Computed values

* HoTlSe2 (R-3m): DFT (PBEsol) cell volume (hexagonal axes, Z = 3) 330.1 Å³
* Cu<sub>2</sub>NiPt (No. 25): DFT (PBEsol) volume of the unit cell 48.50 Å³, number of atoms in the cell 4, volume per atom 12.12 Å³
* GaGeSe (P-3m1): r²SCAN+D4 cell volume V 289.7 Å³, number of atoms in the cell 12, volume per atom 24.14 Å³
* molybdenum(IV) selenide (MoSe<sub>2</sub>) (No. 11): rev-vdW-DF2 unit cell volume (Z = 4) 251.4 Å³
* FeSeF<sub>7</sub> (No. 36): r²SCAN+U volume of the conventional unit cell (Z = 8) 1042 Å³, volume per atom 14.47 Å³
* tetrachlorostannane (SnCl<sub>4</sub>) (No. 13): rev-vdW-DF2 cell volume V (10 atoms) 271.5 Å³
* TiPt3Sb5 (P1): r²SCAN+rVV10 unit cell volume 1603 Å³, number of atoms in the cell 72
* Fe<sub>2</sub>ThSi<sub>2</sub> (No. 139): r2SCAN meta-GGA cell volume 155.6 Å³, number of formula units Z 2
* Mo<sub>4</sub>W<sub>2</sub>Nb<sub>3</sub> (No. 164): PET-MAD-S 1.6 (machine-learned potential) unit-cell volume (9 atoms) 148.3 Å³, volume per atom 16.48 Å³
* Ba5Ga5Si (P-6m2): DFT (PBEsol) unit cell volume (11 atoms) 319.6 Å³
* rock-salt AgF (Fm-3m): DFT (PBEsol) unit-cell volume 116.8 Å³, number of atoms in the cell 8
* MoWN<sub>2</sub> (No. 156): DFT (PBEsol) conventional cell volume (4 atoms) 46.22 Å³, volume per atom 11.55 Å³
* Hf3Ge2 (P4/mbm): B3LYP cell volume 193.9 Å³, number of atoms in the cell 10
* Zr<sub>2</sub>CO (No. 166): r²SCAN+rVV10 cell volume (hexagonal axes) 150.8 Å³, number of formula units Z 3
* scandium sesquitelluride (Sc<sub>2</sub>Te<sub>3</sub>) (No. 10): rev-vdW-DF2 unit cell volume 586.6 Å³, number of atoms in the cell 20
* GaAg<sub>4</sub> (No. 11): r2SCAN meta-GGA unit cell volume (Z = 2) 169.7 Å³, volume per atom 16.97 Å³
* Ta<sub>2</sub>NbC<sub>3</sub> (No. 164): DFT (PBEsol) volume of the conventional unit cell 131.8 Å³, number of formula units Z 2, volume per atom 10.98 Å³
* Hg3ZnSe3Te (R3m): r2SCAN meta-GGA unit-cell volume (hexagonal axes, 24 atoms) 698.9 Å³
* Al<sub>2</sub>GaInP<sub>4</sub> (No. 111): DFT (PBEsol) volume of the unit cell (8 atoms) 172.0 Å³
* rock-salt sodium fluoride: AFQMC unit-cell volume (8 atoms) 97.31 Å³
* MnCsF<sub>4</sub> (No. 127): r²SCAN+U+rVV10 volume of the unit cell 192.6 Å³, number of atoms in the cell 12
* defect chalcopyrite cadmium selenogallate: SevenNet-l3i5 (machine-learned potential) unit-cell volume (14 atoms) 380.5 Å³
* SnZr<sub>2</sub>Mg (No. 123): rMS-RPBEl cell volume (Z = 1) 87.26 Å³
* NaYTe4O10 (P42/nbc): revPBE+D3 volume of the unit cell (Z = 4) 1083 Å³